PET-OMAD-S (machine-learned potential) gives ZnK4Sb2 [R-3m, #166] a unit cell volume (hexagonal axes, Z = 3) of 868.5 Å³.